{"formula": "O3 Ru1 Ti1", "sg": "R-3m", "xc": "PET-OMat-S (machine-learned potential)", "frequency of the lowest Γ-point optical mode (negative values denote imaginary frequencies) [cm-1]": -443.8}
{"formula": "perovskite Ti3AlC", "xc": "PBEsol", "frequency of the lowest Γ-point optical mode (negative values denote imaginary frequencies) [cm-1]": 227.3}
{"formula": "tetragonal LiYO2", "xc": "r²SCAN+D3(BJ)-ATM", "frequency of the lowest Γ-point optical mode (negative values denote imaginary frequencies) [cm-1]": -34.31, "relative permittivity εr (electronic contribution, averaged over directions)": 3.539, "mean long-wavelength refractive index": 1.881, "double refraction (ne − no)": 0.012}
{"formula": "Ag1 Au1 Ni2", "sg": "Fm-3m", "case": "at the lattice parameters of Ni2AuSn", "xc": "HSE06", "remark": "doubtful: the run may have ended in a false, metastable or unconverged electronic or spin state", "frequency of the lowest Γ-point optical mode (negative values denote imaginary frequencies) [cm-1]": 153.9}
{"formula": "Bi1 Cd1 Cs1", "sg": "P4/nmm", "case": "+5.4% shear deformation between [100] and [001]", "xc": "SevenNet-0 (machine-learned potential)", "frequency of the lowest Γ-point optical mode (negative values denote imaginary frequencies) [cm-1]": 27.05}
{"formula": "PdSnBi2", "sg": "Cmmm", "case": "on the lattice of PdSnSb2", "xc": "r2SCAN", "frequency of the lowest Γ-point optical mode (negative values denote imaginary frequencies) [cm-1]": 43.23}
{"formula": "Ga1 Na1 Rh1", "sg": "P4/nmm", "xc": "MACE-MPA-0 (machine-learned potential)", "frequency of the lowest Γ-point optical mode (negative values denote imaginary frequencies) [cm-1]": 88.53}
{"formula": "Ag1 Ca2 Ga1 Te4", "sg": "I-42m", "xc": "r2SCAN", "frequency of the lowest Γ-point optical mode (negative values denote imaginary frequencies) [cm-1]": 29.35}
{"formula": "B4PAsSb2", "sg": "R3m", "xc": "PET-OMat-S+D3(BJ) (machine-learned potential)", "frequency of the lowest Γ-point optical mode (negative values denote imaginary frequencies) [cm-1]": 80.63, "average κL at room temperature [W m-1 K-1]": 121.8, "in-plane (⊥ c) lattice thermal conductivity at room temperature [W m-1 K-1]": 148.2, "phonon thermal conductivity along the c-axis at room temperature [W m-1 K-1]": 68.95, "average lattice thermal conductivity of the isotopically pure crystal at room temperature [W m-1 K-1]": 138.3}
{"formula": "CrB-type SrSi", "xc": "MACE-MPA-0 (machine-learned potential)", "frequency of the lowest Γ-point optical mode (negative values denote imaginary frequencies) [cm-1]": 97.33}
{"formula": "V2SiMoC4", "sg": "P3m1", "xc": "PBEsol", "frequency of the lowest Γ-point optical mode (negative values denote imaginary frequencies) [cm-1]": 83.74}
{"formula": "Cu1 O4 Sr2", "sg": "I4/mmm", "case": "external pressure of 4 GPa", "xc": "HSE06", "frequency of the lowest Γ-point optical mode (negative values denote imaginary frequencies) [cm-1]": 129.7}
{"formula": "Co2 Mn1 Ni2 Pt5", "sg": "P2/m", "xc": "PBEsol", "frequency of the lowest Γ-point optical mode (negative values denote imaginary frequencies) [cm-1]": 54.94}
{"formula": "CaSnF6", "sg": "Fm-3m", "case": "at 4 GPa", "xc": "SG4", "frequency of the lowest Γ-point optical mode (negative values denote imaginary frequencies) [cm-1]": -75.92, "relative permittivity εr (electronic contribution, averaged over directions)": 1.913, "mean long-wavelength refractive index": 1.383, "double refraction (ne − no)": 0.000}
{"formula": "Cr1 Ir3 Mn3 V1", "sg": "P-6m2", "xc": "r2SCAN", "frequency of the lowest Γ-point optical mode (negative values denote imaginary frequencies) [cm-1]": -64.40}
{"formula": "Bi1 Ga1 Mg2 O6", "sg": "R3", "xc": "PBEsol", "frequency of the lowest Γ-point optical mode (negative values denote imaginary frequencies) [cm-1]": 173.9, "relative permittivity εr (electronic contribution, averaged over directions)": 5.245, "mean long-wavelength refractive index": 2.290}
{"formula": "La1 Mg2 Nb1 O6", "sg": "I4/m", "xc": "MACE-MPA-0 (machine-learned potential)", "frequency of the lowest Γ-point optical mode (negative values denote imaginary frequencies) [cm-1]": -293.9}
{"formula": "Mg2 O8 Sn1 W1 Zn2", "sg": "C2/m", "xc": "PBEsol", "frequency of the lowest Γ-point optical mode (negative values denote imaginary frequencies) [cm-1]": 100.7}
{"formula": "pyrite-type PbO2", "sg": "Pa-3", "case": "+1.5% shear strain between [110] and [001]", "xc": "PET-MAD-S 1.6+D3(BJ) (machine-learned potential)", "frequency of the lowest Γ-point optical mode (negative values denote imaginary frequencies) [cm-1]": 33.27}
{"formula": "orthorhombic perovskite YInO3", "case": "(010)-plane biaxial strain: +0.8%", "xc": "r²SCAN+D3(BJ)", "frequency of the lowest Γ-point optical mode (negative values denote imaginary frequencies) [cm-1]": 11.88, "relative permittivity εr (electronic contribution, averaged over directions)": 4.232, "mean long-wavelength refractive index": 2.057}
{"formula": "wurtzite InAs", "sg": "P63mc", "case": "-0.8% uniaxial strain along [0001]", "xc": "r2SCAN", "frequency of the lowest Γ-point optical mode (negative values denote imaginary frequencies) [cm-1]": 41.23}
{"formula": "Zr2C", "sg": "P-3m1", "case": "on the lattice of Nb2C", "xc": "LDA", "frequency of the lowest Γ-point optical mode (negative values denote imaginary frequencies) [cm-1]": 209.8}
{"formula": "Br1 Cl1 Nb1", "sg": "P3m1", "case": "at the lattice parameters of VBrCl", "xc": "rVV10", "remark": "doubtful: a missing or small moment may come from starting with too little spin, or none", "frequency of the lowest Γ-point optical mode (negative values denote imaginary frequencies) [cm-1]": 159.6}
{"formula": "Ba1 Cu1 Sr1 Zn1", "sg": "R3m", "xc": "SevenNet-l3i5 (machine-learned potential)", "frequency of the lowest Γ-point optical mode (negative values denote imaginary frequencies) [cm-1]": 51.63}
{"formula": "As2 Mg1 O6", "sg": "P-31m", "case": "[11-20] axis strained uniaxially by -1.6%", "xc": "r2SCAN", "frequency of the lowest Γ-point optical mode (negative values denote imaginary frequencies) [cm-1]": 196.3}
{"formula": "Co2 Ge2 Si1", "sg": "P-3m1", "xc": "HISS", "frequency of the lowest Γ-point optical mode (negative values denote imaginary frequencies) [cm-1]": 152.8}
{"formula": "KGaGeS4", "sg": "I-4", "case": "on the lattice of KGaSnS4", "xc": "LDA", "frequency of the lowest Γ-point optical mode (negative values denote imaginary frequencies) [cm-1]": 72.62}
{"formula": "ZnSe", "sg": "R3m", "xc": "PBEsol", "frequency of the lowest Γ-point optical mode (negative values denote imaginary frequencies) [cm-1]": 36.64}
{"formula": "ordered K1.5Rb0.5InSb", "sg": "Pm", "xc": "r2SCAN", "frequency of the lowest Γ-point optical mode (negative values denote imaginary frequencies) [cm-1]": 25.07}
{"formula": "CaSbO2Cl", "sg": "P21/m", "case": "+2% biaxial strain in the (001) plane", "xc": "PBEsol", "frequency of the lowest Γ-point optical mode (negative values denote imaginary frequencies) [cm-1]": 76.77, "relative permittivity εr (electronic contribution, averaged over directions)": 3.977, "mean long-wavelength refractive index": 1.994}
{"formula": "Ge5Si7", "sg": "P3m1", "xc": "PBEsol", "frequency of the lowest Γ-point optical mode (negative values denote imaginary frequencies) [cm-1]": 48.29, "average κL at room temperature [W m-1 K-1]": 45.08, "in-plane (⊥ c) lattice thermal conductivity at room temperature [W m-1 K-1]": 53.98, "average lattice thermal conductivity of the isotopically pure crystal at room temperature [W m-1 K-1]": 51.64}
{"formula": "Nb1 O6 Pb2 Sc1", "sg": "P4/mmm", "xc": "PBEsol", "frequency of the lowest Γ-point optical mode (negative values denote imaginary frequencies) [cm-1]": -194.8}